1. Ta-Pt compound TaPt$_4$ (I4/m): r²SCAN net magnetization 0.00 Bohr magnetons per atom
2. CuFSe (P2/m): r²SCAN ρ × λ (worst axis) 37.2 ×10⁻¹⁶ Ω m²
3. HfOs on N-terminated diamond(001): r²SCAN γ$_{int}$ 1.90 J/m²
4. AlCuSe$_4$Si (I$\bar{4}$): r²SCAN strongest infrared line wavenumber 342 cm-1, integrated intensity of the strongest infrared absorption band 689 km/mol, total IR intensity 1991 km/mol, max. polar LO freq. 436 cm-1